Simulation summary

| formula | space group | method | remark | result |
|---|---|---|---|---|
| MgLuNO | P4/mmm | PBEsol | - | unit cell volume 47.12 Å³; number of formula units Z 1 |
| Hf-Zr-Zn compound HfZr2Zn3 | P4/mmm | r2SCAN | - | cell volume (Z = 1) 108.6 Å³; volume per atom 18.10 Å³ |
| LuBi2O4I | P4/mmm | r2SCAN | - | cell volume (8 atoms) 145.4 Å³; volume per atom 18.18 Å³ |
| W-Mo-Ru-Ni compound WMoRuNi | Pmm2 | r2SCAN | - | conventional cell volume (Z = 1) 55.77 Å³ |
| Zn14InGa3O20 | Cmc21 | r2SCAN | - | unit cell volume 1772 Å³; number of formula units Z 4 |
| Au2HgSiS4 | I-42m | PET-OMat-S (machine-learned potential) | - | unit cell volume (Z = 2) 361.8 Å³ |
| CaRhFeAsP | C2 | SevenNet-l3i5 (machine-learned potential) | - | conventional cell volume (10 atoms) 160.0 Å³ |
| ordered Rb1.5K0.5InI3 | C2/m | r2SCAN+rVV10 | - | unit cell volume (24 atoms) 1086 Å³ |
| Ta2Mo2Ge3Si5 | Amm2 | MACE-MPA-0 (machine-learned potential) | - | unit-cell volume 349.7 Å³; number of formula units Z 2 |
| Mn-Ni-Al compound MnNi3Al2 | P-3m1 | r2SCAN | - | conventional cell volume 142.7 Å³; number of atoms in the cell 12 |
| ordered SnGe0.5Si0.5O3 | R3 | rVV10 | - | cell volume (hexagonal axes, 30 atoms) 437.9 Å³ |
| LiYRhSb | F-43m | HISS | - | conventional cell volume (16 atoms) 285.0 Å³ |
| CsCl-type PtHf | - | MACE-MPA-0 (machine-learned potential) | - | unit cell volume 37.05 Å³; number of formula units Z 1 |
| NaCl-type LaO | - | r2SCAN | - | cell volume (8 atoms) 137.3 Å³ |
| Al5GaN6 (aluminum gallium nitride) | P31m | PBE | - | unit cell volume 129.9 Å³; number of atoms in the cell 12 |
| RbScGeCl6 | P312 | PBEsol | - | volume of the conventional unit cell (9 atoms) 276.9 Å³ |
| Na7Ba8AgTe8F8 | P-42m | r2SCAN+rVV10 | - | unit-cell volume (Z = 1) 853.8 Å³ |
| Nb-Pt compound Nb5Pt3 | Cmmm | PBEsol | - | volume of the conventional unit cell 263.1 Å³; number of atoms in the cell 16 |
| InSnO2 (indium tin oxide) | R-3m | SOGGA | - | unit cell volume (hexagonal axes, 12 atoms) 187.7 Å³ |
| NaTl2SrBr5 | Cmc21 | r2SCAN+rVV10 | - | volume of the unit cell (36 atoms) 1189 Å³ |
| Mg6TiO8 (magnesium titanium oxide) | Fm-3m | r2SCAN+U | - | volume of the conventional unit cell 599.4 Å³; number of atoms in the cell 60 |
| Na2AsH | I4mm | MS2 | - | unit-cell volume (8 atoms) 172.8 Å³; volume per atom 21.60 Å³ |
| MnSn2TaO8 (manganese tin tantalum oxide) | Imm2 | PBEsol | doubtful: the cell isn't fully relaxed | cell volume V 557.2 Å³; number of atoms in the cell 48 |
| La-Ni-Ga compound LaNiGa | C2/m | r2SCAN+rVV10 | - | cell volume V 241.0 Å³; number of atoms in the cell 12 |